{"formula": "Na3YPa2Te6", "sg": "C2/m", "xc": "r2SCAN+rVV10", "⟨q_Bader⟩(Na) [e]": 0.85, "⟨q_Bader⟩(Y) [e]": 1.79, "⟨q_Bader⟩(Pa) [e]": 1.74, "⟨q_Bader⟩(Te) [e]": -1.30}
{"formula": "WMo₂Fe", "sg": "Cmmm, no. 65", "xc": "DFT-r2SCAN", "size of the spin moment per iron atom with spin-orbit interaction included [μB]": 2.75}
{"formula": "In4PAsSb2", "sg": "Pmm2", "case": "at 1.5 GPa", "xc": "PET-OMat-S (machine-learned potential)", "mean atomic volume [Å³/atom]": 31.1}
{"formula": "MgLaCu₂", "sg": "Fm3̄m, no. 225", "xc": "DFT-r2SCAN", "mean atomic volume [Å³/atom]": 20.3}